Computed values

NiAu2Zn5 (I4/mmm) / DFT-r2SCAN / bulk elastic modulus 130 GPa
La5Se5S (C2/m) / r²SCAN+rVV10 / imaginary part of the dielectric constant due to interband transitions at 3 eV 1.7 / imaginary part of the dielectric constant due to interband transitions at 5 eV 7.2
Sr3CuIrO6 (C2/c) / r²SCAN and HSE06 / ν of the strongest IR band 493 cm^-1 / highest infrared intensity among the vibrational modes 826 km/mol / total infrared intensity 6479 km/mol / highest polar LO phonon frequency 631 cm^-1
MnMo2O8 (P-1) / r²SCAN+U+rVV10 / hole effective mass m_h* at 21° from the b* axis 2.6 m_0 / hole effective mass m_h* at 4° to the [111] axis 3.4 m_0 / hole effective mass m_h* at 23° to the [10−1] axis 46 m_0